Computed values

Calculations on the CsSeCN(100) surface (Pnma) (Se-terminated, with C (out of CsC), N, Cs (out of CsC) and Se beneath, from the bulk band edges) with HSE yield a surface ionization energy of 7.2 eV. With r²SCAN, we obtain for Pb5SnZnSe7 (R3m) a hole mass (harmonic mean over directions) of 0.638 m_e. Calculations on a N_Te center in HgZn2Te3 (Cc) (site 4a at 0.13 0.26 0.87) with r²SCAN+rVV10 with HSE06 band edges yield a transition level above valence band (0/-1) of 0.03 eV and a transition level below conduction band (0/-1) of 1.41 eV. Calculations on CaLaAg (P-62m) with r²SCAN yield a resistivity times mean free path along worst axis of 39.0 ×10⁻¹⁶ Ω m² and a spin polarisation of current of 15 %. With HSE06+D3(BJ), we obtain for a sheet of AgBrCl (P21/m) (1 layer) a calculated band gap of 0.0 eV. With r²SCAN, we obtain for SrTiN2 (P4/nmm) a net moment of 0.0 μB per atom. Calculations on ruthenium-99 Mössbauer spectra of LaRuGa (Pnma) with r²SCAN yield an isomer shift against Ru metal (Ru) of -0.17 mm/s, a quadrupole coupling (Ru) of -0.57 mm/s, a field gradient Vzz (Ru) of -7.42 ×10²¹ V/m² and a field gradient's asymmetry (Ru) of 0.35. With r²SCAN, we obtain for TiW6Cr (P4/mmm) a reflectance (450 nm) of 55 %, a reflectance (550 nm) of 56 %, a reflectance (633 nm) of 60 % and a reflectance (650 nm) of 60 %. With r²SCAN, we obtain for the (100) surface of ZrZnGa2 (P4/mmm) a surface energy of 1.4 J/m². With r²SCAN with HSE06 band edges, we obtain for Sn on Bi's site in DyNiBi (F-43m) (in the growth that favours it most) (remark: Its formation energy is below zero at every Fermi level, so either the crystal takes up this defect in bulk, or a competing phase that would limit it isn't listed) a formation energy with Fermi level at valence band top (charge 0) of -0.12 eV and a formation energy with Fermi level at valence band top (charge -1) of -0.11 eV. With PET-OMat-S (machine-learned potential), we obtain for MgHg4Se2Te3 (R3m) an energy of formation of -0.3 eV per atom. Calculations on BaSr3Pd (Pmn21) with r²SCAN+rVV10 yield an energy of formation of -0.3 eV per atom. With r²SCAN, we obtain for LiBaCuF6 (P312) a field gradient Vzz (F) of 11.9 ×10²¹ V/m² and a field gradient's asymmetry (F) of 0.10. Calculations on a neutral Pb vacancy (site 3 of 3) in MgPb3S4 (C2/m) (48-atom cell, from the pure elements) with r²SCAN yield a defect formation energy of 2.3 eV. Calculations on α-KYbW2O8 with r²SCAN (remark: in its own antiferromagnetic order) yield a net moment of 0.0 μB per atom. Calculations on Na2MgMn2O6 (R-3) with r²SCAN+U yield an electron density of states mass of 6.2 m_e, an effective density of conduction states at 300 K of 3.9e+20 per cm³, a distance to the next conduction band of its spin of 0.29 eV, a distance to the conduction bottom of the other spin of 0.83 eV, a hole mass of 10 m_e and a hole density of states mass of 10 m_e. With r²SCAN, we obtain for Sc12C5S (C2/m) a bulk modulus of 83 GPa. With r²SCAN with HSE06's shift, we obtain for amorphous Ge35As24Se41 (remark: a learned potential made the glass) a refractive index at 1550 nm of 3.200. With r²SCAN, we obtain for CaScIr (P4/nmm) a states at the Fermi level per eV per atom of its element (Ca 3d) of 0.18, a states at the Fermi level per eV per atom of its element (Sc 3d) of 0.28 and a states at the Fermi level per eV per atom of its element (Ir 5d) of 0.15. Calculations on SrCu4TiO(PO4)4 (P4212) with r²SCAN+U yield an electrons per atom (filled shells, Cu 3d) of 9.2, a band centre from the valence band top (filled shells, Cu 3d) of -3.16 eV, an electrons per atom (filled shells, Ti 3d) of 2.0, a band centre from the valence band top (filled shells, Ti 3d) of -3.04 eV, an electrons per atom (filled shells, P 3p) of 1.0 and a band centre from the valence band top (filled shells, P 3p) of -5.34 eV. Calculations on TiO2(100) (P42/mnm) covered by Sr3P4(010) with r²SCAN+rVV10 yield a work of separation of 0.768 J/m², a shortest distance across of 2.37 Å and an interface dipole of -1.99 eV. With LC-ωPBE, we obtain for CrO2Cl2 (P21) (at 1.5 GPa) a calculated band gap of 8.8 eV. Calculations on a Ti(10-10)/SrN6(001) stack with r²SCAN+rVV10 with HSE06 band edges (remark: this method failed a lab check: a barrier's change between two metals on one substrate) yield an electron barrier of 0.94 eV and a hole barrier of 3.98 eV. Calculations on MgSb2O6 (Pbcn) with HSE yield a Young's modulus in HSE06 of 201 GPa, a shear modulus of 79.8 GPa and a bulk modulus in HSE06 of 139 GPa. Calculations on Tl2HgSnTe4 (I-42m) with r²SCAN+rVV10 yield a shear modulus of 15 GPa and a Young's modulus of 37 GPa. Calculations on LaAgSn (P63/mmc) with r²SCAN yield an absorption of a small sphere in water (400 to 700 nm) of 18 μm²/μm³ and an absorption of a small sphere in water (700 to 1350 nm) of 4.7 μm²/μm³. Calculations on Ca2VO4 (I-42d) (no spin) with MS2 (remark: doubtful: it includes the strain energy of another functional's geometry) yield an energy relative to the ferromagnetic start of 528.1 meV per V atom. With HSE, we obtain for Sc on Zr's site next to Y on Zr's site in monoclinic ZrO2 (P21/c) (remark: the host may rearrange around Sc_Zr–Y_Zr(0)) a transition level above valence band (0/-2) of 1.28 eV and a transition level below conduction band (0/-2) of 3.92 eV. With r²SCAN, we obtain for A15 Ta3Ge a states at Fermi level with spin-orbit coupling of 1.23 per eV per atom. With r²SCAN, we obtain for the TmRh3C(111) surface (Pm-3m) (terminated by half a layer of C, with TmRh3 beneath) a surface energy of 2.0 J/m². Calculations on LaFe4Al (Cmmm) with r²SCAN yield a log moment slope with log volume of 0.76 and a hydrostatic bulk modulus of 93.0 GPa. With r²SCAN, we obtain for LiAsF6 (R-3) an energy above hull of 0.0 meV/atom, a cohesive energy of 3.80 eV/atom and a density of 3.53 g/cm³.